Calculated properties

crystal & symmetry & system & theory & result \\
\hline
PdPt₉Al₂ & P4/mmm, No. 123 & - & r²SCAN & reflectivity at 450 nm 62 %; reflectivity at 550 nm 65 %; reflectivity at 633 nm 65 %; reflectivity at 650 nm 65 % \\
Zr2NiPdCu2In2 & P-4m2 & (101) surface, ending in 2 In over NiPd & r²SCAN & work function Φ 4.16 eV \\
PmCuMgSe3 & P21/m & - & r²SCAN & me*[100] 0.31 m0; conduction-band effective mass along b 0.39 m0; effective electron mass along c* 1.2 m0 \\
Sr₃AlSb₃ & Cmce, No. 64 & at a temperature of 300 K & r2SCAN+rVV10 & cubic-to-harmonic force ratio in percent at classical thermal displacements 20; percentage of the inverse lifetime of heat-carrying phonons due to four-phonon collisions 7; percentage contribution of tunneling to thermal conductivity 11 \\